| Compound | Space group | Theory | Result |
|---|---|---|---|
| CaAc2O4 | I4/mmm | GGA-PBEsol | unit cell volume 233.3 Å³; number of atoms in the cell 14 |
| CrTiN$_2$ | P4/mmm | GGA-PBE | unit cell volume 37.07 Å³; number of formula units Z 1 |
| ZnPd$_2$Si$_2$ | C2/m | r²SCAN | cell volume V (10 atoms) 159.9 Å³; volume per atom 15.99 Å³ |
| BaNi$_2$F$_8$ | C2 | r2SCAN+U | unit-cell volume (22 atoms) 304.5 Å³ |
| Ag2NiGaF7 | Imma | r2SCAN+U | unit cell volume 570.7 Å³; number of formula units Z 4; volume per atom 12.97 Å³ |
| SrGa$_4$ | I4/mmm | GGA-PBE | cell volume V 220.3 Å³; number of formula units Z 2; volume per atom 22.03 Å³ |
| Dy$_6$MnSi$_2$S$_{14}$ | P3 | GGA-PBE | cell volume 477.9 Å³; number of atoms in the cell 23; volume per atom 20.78 Å³ |
| AlGa3Sb4 | P3m1 | SevenNet-0 (machine-learned potential) | unit cell volume 241.0 Å³; number of atoms in the cell 8 |
| Fe2PtPd | P4/mmm | HSE | volume of the unit cell 56.57 Å³; number of formula units Z 1 |
| PtHfTeSe$_6$ | P3m1 | r²SCAN | cell volume V 235.0 Å³; number of formula units Z 1 |
| NbVN$_2$ | Pmm2 | r²SCAN | unit cell volume (4 atoms) 38.98 Å³ |
| VRuP | Pnma | r²SCAN | unit-cell volume 159.0 Å³; number of formula units Z 4; volume per atom 13.25 Å³ |
| SrCaMg4Bi4 | P2/m | SevenNet-l3i5 (machine-learned potential) | conventional cell volume 318.7 Å³; number of atoms in the cell 10 |
| YGeNO2 | I212121 | HSE | conventional cell volume 215.1 Å³; number of atoms in the cell 20 |
| hexagonal ReB$_2$ | P6$_3$/mmc | PET-MAD (a learned potential that was trained on r2SCAN), at its own relaxed structure and not DFT's | volume of the conventional unit cell 54.60 Å³; number of atoms in the cell 6; volume per atom 9.100 Å³ |
| BaRh$_3$Sn$_2$ | P6/mmm | r²SCAN | unit cell volume 126.4 Å³; number of formula units Z 1; volume per atom 21.07 Å³ |
| ScMo | Pm-3m | r²SCAN | unit cell volume (2 atoms) 37.58 Å³; volume per atom 18.79 Å³ |
| RhInGa | Pnma | r²SCAN | volume of the unit cell 202.3 Å³; number of atoms in the cell 12; volume per atom 16.86 Å³ |
| Tl$_2$BiAsTe$_4$ | P2/m | LDA | cell volume 246.1 Å³; number of atoms in the cell 8; volume per atom 30.76 Å³ |
| Ca2Nd2Mn2O9 | P321 | HSE | volume of the unit cell 561.1 Å³; number of formula units Z 3 |
| Cu$_3$TaSe$_4$ | I$\bar{4}$2m | GGA-PBEsol | unit cell volume (Z = 2) 341.4 Å³ |
| WMoRu$_3$Rh$_3$ | Amm2 | r2SCAN+SOC | volume of the conventional unit cell (16 atoms) 223.8 Å³ |
| InAlBP3 | Pmn21 | PET-OMAD-S (machine-learned potential) | cell volume V 220.3 Å³; number of atoms in the cell 12 |
| Si | C2/m | PET-OMat-S (machine-learned potential) | cell volume V 339.8 Å³; number of atoms in the cell 16; volume per atom 21.24 Å³ |
| Ca$_4$Pt$_4$Si$_3$Ge | R3 | GGA-PBEsol | unit cell volume (hexagonal axes) 764.3 Å³; number of formula units Z 3 |
| MgPtAl$_2$ | Cmcm | r²SCAN | unit cell volume (Z = 4) 274.7 Å³ |
| AgGaO2 | P3m1 | GGA-PBEsol | unit-cell volume (Z = 1) 45.92 Å³; volume per atom 11.48 Å³ |
| Ag2HgSnS2Te2 | Fmm2 | HSE12+SOC | unit cell volume (32 atoms) 931.2 Å³; volume per atom 29.10 Å³ |
| NaCaLuF$_6$ | P3 | SevenNet-0 (machine-learned potential) | volume of the unit cell 110.0 Å³; number of atoms in the cell 9 |
| La$_4$B$_2$N$_5$ | C2/m | r2SCAN+rVV10 | cell volume 326.5 Å³; number of atoms in the cell 22 |
| post-perovskite MgGeO$_3$ | Cmcm | rigid-ion Morse (force field) | cell volume V (20 atoms) 187.9 Å³; volume per atom 9.395 Å³ |
| Hf$_3$Rh | Cmcm | r²SCAN | conventional cell volume 323.0 Å³; number of formula units Z 4; volume per atom 20.19 Å³ |